Na4Ga3Si3O12Cl in P-43n was studied in r2SCAN (remark: signs depend on the cell's orientation), where its second-order nonlinear coefficient d14 equals 0.76 pm/V. Within WC, ordered PbS0.25Se0.5Te0.25 in P4/mmm, no. 123 (+1% equibiaxial strain in (001)) is found to have a calculated lowest direct bandgap of 0.151 eV. Within r2SCAN, TaNb2Zn in P4/mmm is found to have a volume-normalised absorption cross-section of a small spherical particle in water over 400–700 nm of 12 μm²/μm³ and a volume-normalised absorption cross-section of a small spherical particle in water over 700–1350 nm of 3.6 μm²/μm³. ZrPdIn5 in P4/mmm, no. 123 was studied in r2SCAN, where its 4d orbital population per Zr atom (occupied states) equals 3.2, its band center ε_4d − EF of occupied Zr states equals -2.32 eV, its 4d orbital population per Pd atom (occupied states) equals 9.3, its band center ε_4d − EF of occupied Pd states equals -3.95 eV, its 5s orbital population per In atom (occupied states) equals 1.1 and its band center ε_5s − EF of occupied In states equals -6.22 eV.